Simulation summary

According to r2SCAN meta-GGA, Sc4Ru2Sn5 [P2/m] has a main component V$_{zz}$ of the EFG tensor at Ru of 6.70 ×10²¹ V/m², an EFG asymmetry parameter η at the Ru site of 0.28, a Ru quadrupolar coupling magnitude of 74.5 MHz and a frequency of the uppermost Ru NQR line of 22.0 MHz. At the r2SCAN meta-GGA level, Ga2 Pd2 Y1 [I4/mmm] shows a main component V$_{zz}$ of the EFG tensor at Y of -0.97 ×10²¹ V/m², an EFG asymmetry parameter η at the Y site of 0.00, a main component V$_{zz}$ of the EFG tensor at Pd of -0.81 ×10²¹ V/m², an EFG asymmetry parameter η at the Pd site of 0.00, a Pd quadrupolar coupling magnitude of 12.9 MHz and a frequency of the uppermost Pd NQR line of 3.87 MHz. According to r2SCAN meta-GGA, C4 Mg1 Sc8 [C2/m] has a main component V$_{zz}$ of the EFG tensor at Mg of 0.89 ×10²¹ V/m², an EFG asymmetry parameter η at the Mg site of 0.62, a Mg quadrupolar coupling magnitude of 4.29 MHz and a frequency of the uppermost Mg NQR line of 1.21 MHz. At the r2SCAN meta-GGA level, F4 K2 O1 Te1 [Cmcm] shows a main component V$_{zz}$ of the EFG tensor at Te of -83.9 ×10²¹ V/m², an EFG asymmetry parameter η at the Te site of 0.01, a main component V$_{zz}$ of the EFG tensor at O of 12.6 ×10²¹ V/m², an EFG asymmetry parameter η at the O site of 0.05, an O quadrupolar coupling magnitude of 7.79 MHz and a frequency of the uppermost O NQR line of 2.34 MHz.